Simulation summary

| formula | space group | method | volume of the unit cell [Å³] | number of atoms in the cell | volume per atom [Å³] |
|---|---|---|---|---|---|
| orthorhombic indium(I) bromide (InBr) | Cmcm | r²SCAN+rVV10 | 248.9 | 8 | 31.11 |